MnIr3 (Cmmm, #65)
functional: r2SCAN
closest Ir–Ir contact distance: 2.70 Å
nearest-neighbour bond length d(Mn–Ir): 2.70 Å

CrFeCo2 (Imm2, #44)
functional: r2SCAN
nearest-neighbour bond length d(Fe–Co): 2.42 Å
closest Co–Co contact distance: 2.47 Å
nearest-neighbour bond length d(Cr–Co): 2.47 Å

Rb3TbAc2Se6 (C2/m, #12)
functional: r²SCAN+rVV10
nearest-neighbour bond length d(Tb–Se): 2.93 Å
nearest-neighbour bond length d(Ac–Se): 3.11 Å
nearest-neighbour bond length d(Rb–Se): 3.42 Å

FeNi12Ga3 (P4/mmm)
functional: r2SCAN
nearest-neighbour bond length d(Fe–Ni): 2.47 Å
closest Ni–Ni contact distance: 2.47 Å
nearest-neighbour bond length d(Ni–Ga): 2.50 Å

Cs2LiBaBr5 (Cmc21, #36)
functional: r²SCAN+rVV10
nearest-neighbour bond length d(Li–Br): 2.44 Å
nearest-neighbour bond length d(Ba–Br): 3.13 Å
nearest-neighbour bond length d(Cs–Br): 3.53 Å

CoFe3(PO4)4 (Pm, #6)
functional: r²SCAN+U
nearest-neighbour bond length d(P–O): 1.51 Å
nearest-neighbour bond length d(Co–O): 1.86 Å
nearest-neighbour bond length d(Fe–O): 1.91 Å

SrAg2GeSeS3 (P1, #1)
functional: r2SCAN
nearest-neighbour bond length d(Ge–S): 2.22 Å
nearest-neighbour bond length d(Ge–Se): 2.36 Å
nearest-neighbour bond length d(Ag–S): 2.47 Å
nearest-neighbour bond length d(Sr–S): 3.16 Å

BaZnSnSb2 (Cmc21)
functional: r²SCAN+rVV10
nearest-neighbour bond length d(Zn–Sb): 2.76 Å
nearest-neighbour bond length d(Sn–Sb): 2.97 Å
nearest-neighbour bond length d(Ba–Sb): 3.47 Å